First-principles data

We ran evGW0@PBEsol on RbKCa₂P₂ in #99 and found that its calculated band gap Eg is 2.5 eV.
When Cd₃HgSSe₃ in #6 is calculated with r²SCAN+rVV10, the calculated band gap Eg is 0.6 eV.
When Cs₃Re₂NCl₁₀ in #139 is calculated with DFT-HSE06, the calculated band gap Eg is 2.1 eV.
When the (110) facet of Ga₂GeSe in #122 (8.1 Å film) is calculated with DFT-HSE06, the calculated band gap Eg is 1.4 eV.